Computed values

- cubic RuCoP in F-43m, No. 216: r2SCAN meta-GGA ω_p 5.02 eV, RMS Fermi velocity 3.42 ×10⁵ m/s, ρλ 7.66 ×10⁻¹⁶ Ω m²
- rhombohedral Al2GaPdSc4 in R-3m, No. 166: r2SCAN meta-GGA ω_p 3.33 eV, RMS Fermi velocity 3.89 ×10⁵ m/s, ρλ 17.9 ×10⁻¹⁶ Ω m², minimum unscreened plasma frequency 3.03 eV, highest plasma frequency ω_p in any direction 3.47 eV, resistivity–mean free path product along the best axis 16.5 ×10⁻¹⁶ Ω m²
- LaCuGa3 in I4mm: r2SCAN meta-GGA ω_p 4.72 eV, RMS Fermi velocity 7.24 ×10⁵ m/s, ρλ 17.4 ×10⁻¹⁶ Ω m², minimum unscreened plasma frequency 3.97 eV, highest plasma frequency ω_p in any direction 5.06 eV, resistivity–mean free path product along the best axis 15.9 ×10⁻¹⁶ Ω m²
- orthorhombic Ir3Co4 in Immm, No. 71: r2SCAN meta-GGA ω_p 4.16 eV, RMS Fermi velocity 2.73 ×10⁵ m/s, ρλ 8.65 ×10⁻¹⁶ Ω m², minimum unscreened plasma frequency 2.24 eV, highest plasma frequency ω_p in any direction 5.36 eV, resistivity–mean free path product along the best axis 5.57 ×10⁻¹⁶ Ω m²
- monoclinic NpScLi2S4 in P2/m, No. 10: r2SCAN meta-GGA ω_p 0.30 eV, RMS Fermi velocity 1.89 ×10⁵ m/s, minimum unscreened plasma frequency 0.16 eV, highest plasma frequency ω_p in any direction 0.44 eV, resistivity–mean free path product along the best axis 571 ×10⁻¹⁶ Ω m², spin polarisation of the current 100 %
- tetragonal Ga3ZnLa4 in I4/mmm, No. 139: r2SCAN meta-GGA ω_p 2.90 eV, RMS Fermi velocity 3.24 ×10⁵ m/s, ρλ 23.4 ×10⁻¹⁶ Ω m², minimum unscreened plasma frequency 2.78 eV, highest plasma frequency ω_p in any direction 3.12 eV, resistivity–mean free path product along the best axis 23.2 ×10⁻¹⁶ Ω m²
- Ni5Cu in Amm2: r2SCAN meta-GGA ω_p 6.09 eV, RMS Fermi velocity 3.51 ×10⁵ m/s, ρλ 6.58 ×10⁻¹⁶ Ω m², minimum unscreened plasma frequency 5.73 eV, highest plasma frequency ω_p in any direction 6.73 eV, resistivity–mean free path product along the best axis 5.02 ×10⁻¹⁶ Ω m²
- orthorhombic Rh2Ru3V3 in Pmmm, No. 47: r2SCAN meta-GGA ω_p 5.39 eV, RMS Fermi velocity 4.02 ×10⁵ m/s, ρλ 7.57 ×10⁻¹⁶ Ω m², minimum unscreened plasma frequency 4.71 eV, highest plasma frequency ω_p in any direction 5.84 eV, resistivity–mean free path product along the best axis 6.64 ×10⁻¹⁶ Ω m²
- MgAg4 in I4/m: r2SCAN meta-GGA ω_p 8.57 eV, RMS Fermi velocity 13.4 ×10⁵ m/s, ρλ 9.13 ×10⁻¹⁶ Ω m², minimum unscreened plasma frequency 8.41 eV, highest plasma frequency ω_p in any direction 8.64 eV, resistivity–mean free path product along the best axis 8.95 ×10⁻¹⁶ Ω m²
- rhombohedral Zn16RuY2 in R3m, No. 160: r2SCAN meta-GGA ω_p 3.09 eV, RMS Fermi velocity 4.06 ×10⁵ m/s, ρλ 23.2 ×10⁻¹⁶ Ω m², minimum unscreened plasma frequency 2.89 eV, highest plasma frequency ω_p in any direction 3.45 eV, resistivity–mean free path product along the best axis 19.5 ×10⁻¹⁶ Ω m²
- Ca8NiAg2 in C2/m: r2SCAN meta-GGA ω_p 3.09 eV, RMS Fermi velocity 4.08 ×10⁵ m/s, ρλ 22.9 ×10⁻¹⁶ Ω m², minimum unscreened plasma frequency 2.72 eV, highest plasma frequency ω_p in any direction 3.52 eV, resistivity–mean free path product along the best axis 18.3 ×10⁻¹⁶ Ω m²
- tetragonal AgCu2Sc2 in P4/mbm, No. 127: r2SCAN meta-GGA ω_p 3.64 eV, RMS Fermi velocity 3.41 ×10⁵ m/s, ρλ 14.5 ×10⁻¹⁶ Ω m², minimum unscreened plasma frequency 3.27 eV, highest plasma frequency ω_p in any direction 4.30 eV, resistivity–mean free path product along the best axis 11.7 ×10⁻¹⁶ Ω m²